Ti3Au5 in P4/mmm, #123 by r²SCAN → μ_0M 0.11 T, P(E_F) 2 %
V5CrGa2 in P-4m2, #115 by r²SCAN → μ_0M 0.037 T, P(E_F) -20 %
Ba3Ce2PuO9 in P-3m1, #164 by r²SCAN → μ_0M 0.18 T
BaCdIO6 in P312, #149 by r²SCAN → μ_0M 0.078 T, P(E_F) -100 %
V4MoS8 in P63/mmc by r²SCAN → μ_0M 0.11 T, P(E_F) -9 %
Cs3Y3PuO8 in R-3m, #166 by r²SCAN+U → μ_0M 0.16 T
CeTiGe in P4/nmm, #129 by r²SCAN → μ_0M 0.43 T, P(E_F) 29 %
La2PuO6 in Immm, #71 by r²SCAN+U → μ_0M 0.18 T